DFT results

Calculations on monoclinic CaTi2F10 (calcium titanium fluoride) [C2] with r2SCAN yield a gap slope with pressure of -0.1 meV/GPa, a calculated gap slope with log volume of 0.00 eV, a calculated least direct gap slope with log volume of 0.10 eV and a hydrostatic bulk modulus of 18.9 GPa.